Calculated properties

Crystal  Symmetry  Method  Energy above hull [meV/atom]  Cohesive energy [eV/atom]  States at Fermi level [per eV per atom]  Unenhanced Sommerfeld coefficient [mJ/(mol K²)]  Density [g/cm³]  Formation energy with spin-orbit coupling [eV/atom]
monoclinic Ir₂ZnIn₂  C2/c  r²SCAN  104  4.28  0.38  4.45  12.56  -0.166